Calculated properties

## Cr2F5 (C2/c, no. 15)
harmonic phonons (r²SCAN+U, with PBEsol+U's Born charges) results
ratio of the lowest phonon gap's upper edge to its lower (1 if there is no gap) by r2SCAN+U: 1
zero-point energy by r2SCAN+U: 56.4 meV per atom
vibrational entropy at 298 K by r2SCAN+U: 159.6 J/(mol K)
harmonic heat capacity at 298 K by r2SCAN+U: 142.1 J/(mol K)

## rock-salt MnO (Fm-3m)
harmonic phonons (r²SCAN+U, with PBEsol+U's Born charges) results
ratio of the lowest phonon gap's upper edge to its lower (1 if there is no gap) by r2SCAN+U: 1
zero-point energy by r2SCAN+U: 49.6 meV per atom
vibrational entropy at 298 K by r2SCAN+U: 46.0 J/(mol K)
harmonic heat capacity at 298 K by r2SCAN+U: 42.8 J/(mol K)
observed: standard entropy = 14.3 cal/(mol K) (298 K, nonstoichiometric compound), heat capacity = 44.1 J/(mol K) (rock-salt, 298 K)

## CaV2O4 (P-1, no. 2)
harmonic phonons (r²SCAN+U, with PBEsol+U's Born charges) results
ratio of the lowest phonon gap's upper edge to its lower (1 if there is no gap) by r2SCAN+U: 1
zero-point energy by r2SCAN+U: 68.1 meV per atom
vibrational entropy at 298 K by r2SCAN+U: 116.9 J/(mol K)
harmonic heat capacity at 298 K by r2SCAN+U: 133.0 J/(mol K)